First-principles data

Task: estimate the HSE result for ordered Zn0.25Cd0.75Se (P-43m, cubic) (remark: doubtful: it includes the strain energy of another functional's geometry).
Answer: ΔE_mix vs. F-43m ZnSe and F-43m CdSe 8.665 meV/atom